{"formula": "PbHfO3", "sg": "#46", "xc": "r²SCAN", "ΔE_f [eV/atom]": -2.70}
{"formula": "wurtzite-derived Mg2SbN3", "sg": "Cmc21", "xc": "strained cells' stresses (r²SCAN+rVV10)", "longitudinal elastic constant c_l (input to AMSET) [GPa]": 212}